Computed values

PET-MAD-S 1.6+D3(BJ) (machine-learned potential) gives chalcopyrite CuGaSe2 a unit cell volume of 343.8 Å³ and a number of formula units Z of 4. rVV10 predicts that trigonal Pt2Al3 in P-3m1 has a unit cell volume (5 atoms) of 82.99 Å³. r2SCAN gives orthorhombic ordered In0.2Ga0.8 in Imma a volume of the conventional unit cell (20 atoms) of 399.2 Å³ and a volume per atom of 19.96 Å³. HSE06 predicts that tetragonal YGe2 in I4/mmm has a unit cell volume of 138.8 Å³, a number of formula units Z of 2 and a volume per atom of 23.13 Å³.